Calculated properties

HSE06 gives the F_i–Mg_Hf center in monoclinic hafnium oxide [P2_1/c] (remark: Mg_Hf–F_i(-1) can rearrange into a lower defect; Mg_Hf–F_i can rearrange into a lower defect; F_i can rearrange into a lower defect) a binding energy of the complex for (Mg_Hf-F_i)[−] formed from Mg_Hf[0] + F_i[−] (isolated defects minus complex) of 1.62 eV.

r²SCAN predicts that the Sb_Si–Ge_Si center in silicon-I has a binding energy of the complex for (Ge_Si-Sb_Si)[+] formed from Ge_Si[0] + Sb_Si[+] (isolated defects minus complex) of 0.01 eV.

HSE06 predicts that the Vac_Ca–La_Ca center in cubic calcium fluoride has a binding energy of the complex for (La_Ca-Vac_Ca)[0] formed from La_Ca[+] + Vac_Ca[−] (isolated defects minus complex) of 0.80 eV and a binding energy of the complex for (La_Ca-Vac_Ca)[−] formed from La_Ca[+] + Vac_Ca[2−] (isolated defects minus complex) of 1.17 eV.

HSE06 gives Hf on Si's site next to S on O's site in α-quartz SiO2 [P3221] a binding energy of the complex for (Hf_Si-S_O)[+] formed from Hf_Si[0] + S_O[+] (isolated defects minus complex) of 0.70 eV and a binding energy of the complex for (Hf_Si-S_O)[0] formed from Hf_Si[0] + S_O[0] (isolated defects minus complex) of 0.12 eV.